Simulation summary

[r²SCAN] Cs3AgAu3 [Cmcm, orthorhombic]: intermediate principal plasma energy normalized to the largest = 0.54, total solar absorptance of a smooth, flat surface = 60 %, plasmonic FOM (−Re ε/Im ε) at 1064 nm = 0.31, optical reflectivity at a wavelength of 1064 nm = 48 %, variation of reflectance R with polarisation at 1064 nm = 43 points
[r²SCAN] SrPt6As2 [Pa-3, cubic]: intermediate principal plasma energy normalized to the largest = 1, total solar absorptance of a smooth, flat surface = 43 %, T_vis (daylight, 10 nm thick film) = 26 %, plasmonic FOM (−Re ε/Im ε) at 532 nm = 0.03, optical reflectivity at a wavelength of 532 nm = 51 %, variation of reflectance R with polarisation at 532 nm = 0 points
[r²SCAN] Y4ZnS3 [I4/mmm, tetragonal]: intermediate principal plasma energy normalized to the largest = 0.89, total solar absorptance of a smooth, flat surface = 53 %, T_vis (daylight, 200 nm thick film) = 0.00 %, plasmonic FOM (−Re ε/Im ε) at 555 nm = 0.00, optical reflectivity at a wavelength of 555 nm = 39 %, variation of reflectance R with polarisation at 555 nm = 10 points